DFT results

Compound, Symmetry, Theory, Remark, Result
CaSrI4, P2/m, rev-vdW-DF2, -, conventional cell volume 258.0 Å³; number of formula units Z 1
VRh2RbSe6, C2/m, r²SCAN+rVV10, -, conventional cell volume 530.4 Å³; number of atoms in the cell 20
Ta2O5, C2/m, r2SCAN meta-GGA, doubtful: a label or description may not fit the structure that was computed, conventional cell volume (14 atoms) 245.2 Å³
La5SrN6, C2/m, r2SCAN meta-GGA, -, conventional cell volume (24 atoms) 443.8 Å³; volume per atom 18.49 Å³
Ba2O2Cl2, C2/m, vdW-DF-cx, -, conventional cell volume 291.7 Å³; number of atoms in the cell 12; volume per atom 24.31 Å³
NiBaAs, Cmce, DFT (PBEsol), -, conventional cell volume (24 atoms) 565.0 Å³
AcAuO2, R-3m, r²SCAN+rVV10, -, "conventional cell volume (hexagonal axes, Z = 3) 250.8 Å³; volume per atom 20.90 Å³"
Sr2Ge3Se8, C2/m, DFT (PBEsol), -, conventional cell volume 682.6 Å³; number of formula units Z 2; volume per atom 26.25 Å³
Zn3Te2Se, Immm, DFT (PBEsol), -, conventional cell volume (Z = 2) 254.8 Å³
Ni2CuSn, Amm2, r2SCAN meta-GGA, -, conventional cell volume (16 atoms) 207.2 Å³
RbBr, P6_3/mmc, MACE-MPA-0 (machine-learned potential), -, conventional cell volume (4 atoms) 212.4 Å³; volume per atom 53.10 Å³
LiV4N5, C2/m, DFT (PBEsol), -, conventional cell volume 165.2 Å³; number of formula units Z 2
YHBr2, R3m, r²SCAN+rVV10, -, conventional cell volume (hexagonal axes) 265.1 Å³; number of formula units Z 3
Y2CSe, R-3m, PET-OMat-S (machine-learned potential), -, conventional cell volume (hexagonal axes) 242.7 Å³; number of formula units Z 3
RhYP, P6_3/mmc, DFT (PBE), -, conventional cell volume (Z = 2) 112.3 Å³
BaSnZr2O6, Pmm2, SevenNet-l3i5 (machine-learned potential), -, conventional cell volume 153.6 Å³; number of atoms in the cell 10; volume per atom 15.36 Å³
Pb2CaTeO6, C2/m, MS-PBEl, -, conventional cell volume 296.0 Å³; number of formula units Z 2; volume per atom 14.80 Å³
Ga2BAs3, P3m1, DFT (PBEsol), -, conventional cell volume (Z = 1) 117.2 Å³
GaCu2La2, Immm, r2SCAN meta-GGA, -, conventional cell volume (Z = 2) 219.6 Å³
HfZr3Mn4Fe16, P-43m, r2SCAN meta-GGA, -, conventional cell volume 328.8 Å³; number of atoms in the cell 24
AlBNP, P-6m2, PET-OMat-S+D3(BJ) (machine-learned potential), -, conventional cell volume 56.18 Å³; number of atoms in the cell 4
PaRh2Sr3O9, C2/m, r2SCAN meta-GGA, -, conventional cell volume 409.2 Å³; number of formula units Z 2
VN2S6, R3, DFT-LDA, doubtful: this method may have relaxed the cell to another structure than the given one, "conventional cell volume (hexagonal axes, 27 atoms) 411.2 Å³"
Li, Im-3m, PW91, -, conventional cell volume (2 atoms) 39.82 Å³; volume per atom 19.91 Å³
Ba2MgF6, I4/mmm, HSE06 hybrid DFT, -, conventional cell volume (Z = 2) 271.3 Å³; volume per atom 15.07 Å³
BaAg2GeSe4, I222, r²SCAN+rVV10, -, conventional cell volume (16 atoms) 421.8 Å³; volume per atom 26.36 Å³
matlockite-type BaFBr, P4/nmm, PBEsol+D3, -, conventional cell volume 144.9 Å³; number of atoms in the cell 6; volume per atom 24.15 Å³
Li6OTe2, P-3m1, r2SCAN meta-GGA, -, conventional cell volume 148.7 Å³; number of atoms in the cell 9; volume per atom 16.52 Å³
AuCu3-type Pd3Sc, -, r²SCAN+rVV10, -, conventional cell volume (4 atoms) 62.41 Å³; volume per atom 15.60 Å³
AgInO, Cmme, DFT (PBEsol), -, conventional cell volume (Z = 4) 214.2 Å³
AlMg2NaS4, I-42m, HSE06 hybrid DFT, -, conventional cell volume 364.1 Å³; number of atoms in the cell 16
TiMoMgC, P63mc, HISS, -, conventional cell volume 114.7 Å³; number of formula units Z 2